{"compound": "BaCaPCl", "space_group": "R3m", "method": "DFT (PBEsol)", "incompressibility [GPa]": 34}
{"compound": "Bi₂NbTi₅", "space_group": "No. 115", "method": "r2SCAN meta-GGA", "incompressibility [GPa]": 115}
{"compound": "O₆Sc₃Y", "space_group": "No. 206", "method": "r2SCAN meta-GGA", "incompressibility [GPa]": 175}
{"compound": "AlAu₂GaSr", "space_group": "No. 129", "method": "r2SCAN meta-GGA", "incompressibility [GPa]": 80}